First-principles data

With optB86b-vdW, we obtain for Sn2O3 (R-3) a magnetic moment per formula unit of 0.00 μB.

With r2SCAN+rVV10, we obtain for RbInBr$_{2}$ (I4$_{1}$/amd) a magnetic moment per formula unit of 0.00 μB.

With r2SCAN+rVV10, we obtain for AgCrTe$_{2}$ (R$\bar{3}$m) (remark: the magnetic order is undecided) a magnetic moment per formula unit of 0.00 μB.

Calculations on Sr$_{2}$NiO$_{2}$Cl$_{2}$ (I4/mmm) with DFT (r2SCAN) yield a magnetic moment per formula unit of 0.00 μB.

With DFT (r2SCAN), we obtain for Nb2WMo (Fm-3m) a magnetic moment per formula unit of 0.00 μB.

With DFT (r2SCAN), we obtain for SrLa$_{2}$FeO$_{5}$ (I4/mcm) a magnetic moment per formula unit of 4.00 μB.

Calculations on NaIn$_{2}$CrF$_{6}$ (Fm$\bar{3}$m) with DFT (r2SCAN) yield a magnetic moment per formula unit of 3.0 μB.

Calculations on SrBi4S7 (Cm) with r2SCAN+rVV10 yield a magnetic moment per formula unit of 0.00 μB.

Calculations on Na$_{3}$Ge$_{3}$SbSi$_{2}$O$_{14}$ (P321) with DFT (r2SCAN) yield a magnetic moment per formula unit of 0.00 μB.

Calculations on CoPt2Ni (Pmmm) with DFT-PBE yield a magnetic moment per formula unit of 3.33 μB.

Calculations on W$_{2}$Ru$_{7}$Co (P3m1) with HSEsol (remark: another spin order may be lower) yield a magnetic moment per formula unit of 1.59 μB.

With DFT (LDA), we obtain for Ir$_{4}$CoAl$_{5}$ (P4/mmm) a magnetic moment per formula unit of 0.00 μB.

With r2SCAN+U+rVV10, we obtain for manganese(III) phosphate (C2/c) (remark: the magnetic order is undecided) a magnetic moment per formula unit of 4.00 μB.

With WC, we obtain for CoCu$_{3}$ (P$\bar{6}$m2) (remark: other calculations of this phase find no net moment) a magnetic moment per formula unit of 1.49 μB.

Calculations on InGaO (P21/c) with DFT (r2SCAN) yield a magnetic moment per formula unit of 0.00 μB.

With DFT (r2SCAN), we obtain for Ba2SrCa6 (C2/m) a magnetic moment per formula unit of 1.14 μB.